| Crystal | Space group | Method | Volume [Å³ per atom] |
|---|---|---|---|
| RuRh₂ | I4/mmm | r²SCAN | 13.7 |
| Mg₂Cr₂VO₂(PO₄)₃ | P1 | r2SCAN+U | 10.0 |
| CdZn₄S₃Te₂ | Imm2 | HSE | 24.4 |
| ScInGaAl3P6 | P3 | r2SCANh | 22.1 |